Task: estimate the DFT-PBEsol result for Sc6Te3SeS2(0 1 0) [#12] (film thickness 11.6 Å).
Answer: surface formation energy 1.07 J m-2

Q: What does DFT-HSE06 give for In4AlPSb4(1 0 0) [#44] (film thickness 4.4 Å)?
A: The surface formation energy is 0.36 J m-2.

Q: What does DFT-r2SCAN give for AcGe2(1 0 7) [#141]?
A: The surface formation energy is 0.65 J m-2.

Task: estimate the DFT-r2SCAN result for Sc6Ir16Si7(1 1 1) [#225].
Answer: surface formation energy 1.92 J m-2

Q: What does DFT-PBEsol give for La3In2Ga(10-10) [#164] (film thickness 4.7 Å)?
A: The surface formation energy is 0.98 J m-2.

Q: What does DFT-r2SCAN give for the (012) surface of BaCa(CO3)2 [P21/m]?
A: The surface formation energy is 0.41 J m-2.

Q: What does DFT-r2SCAN give for the (021) surface of C49 TiSi2 [Cmcm]?
A: The surface formation energy is 1.63 J m-2.

Q: What does DFT-r2SCAN give for Fe6CoPt2(1 0 9) [#139]?
A: The surface formation energy is 2.09 J m-2.

Q: What does DFT-r2SCAN give for Cu3Si2AsSe4(1 0 0) [#8]?
A: The surface formation energy is 0.38 J m-2.

Task: estimate the DFT-PBEsol result for MoRu2Ni(1 0 0) [#44] (film thickness 4.1 Å).
Answer: surface formation energy 3.02 J m-2

Q: What does DFT-r2SCAN give for Y2AsSb(11-20) [#194] (film thickness 6.2 Å)?
A: The surface formation energy is 1.24 J m-2.

Task: estimate the DFT-r2SCAN result for CeCoB4(1 3 1) [#65].
Answer: surface formation energy 1.99 J m-2

Q: What does DFT-r2SCAN give for Mo3Mn3B4(1 2 2) [#38]?
A: The surface formation energy is 2.87 J m-2.

Task: estimate the DFT-r2SCAN result for calcium fluorotitanate(1 0 0) [#12] (film thickness 8.2 Å).
Answer: surface formation energy 0.30 J m-2

Q: What does HISS give for Mg5Rh6Bi(0 1 0) [#65] (film thickness 19.8 Å) (remark: doubtful: it includes the strain energy of another functional's geometry)?
A: The surface formation energy is 1.81 J m-2.

Q: What does DFT-r2SCAN give for CaPdSn2(0 1 0) [#63] (Ca-terminated, with 2 Sn beneath)?
A: The surface formation energy is 0.62 J m-2.

Task: estimate the DFT-r2SCAN result for hexagonal Y3Si5(21-30).
Answer: surface formation energy 1.04 J m-2

Task: estimate the r2SCAN+rVV10 result for Na5Ge2Se5(1 0 0) [#2].
Answer: surface formation energy 0.41 J m-2

Task: estimate the DFT-r2SCAN result for Be4Si3BC3N(0001) [#156].
Answer: surface formation energy 1.41 J m-2

Q: What does DFT-r2SCAN give for NaCa3Gd4Ti3Ta4NbO28(0 1 0) [#10]?
A: The surface formation energy is 1.37 J m-2.

Q: What does PET-OMAD-S (machine-learned potential) give for Rb2HOBr(0 1 0) [#11] (film thickness 11.0 Å)?
A: The surface formation energy is 0.22 J m-2.

Q: What does DFT-r2SCAN give for the (001) surface of Pd2Pt8As3Se5 [P1]?
A: The surface formation energy is 0.82 J m-2.

Task: estimate the DFT-r2SCAN result for the (010) surface of Nb2B3 [Cmcm].
Answer: surface formation energy 3.07 J m-2

Task: estimate the DFT-r2SCAN result for the (010) surface of Cu11Au7Si2 [Cm].
Answer: surface formation energy 1.23 J m-2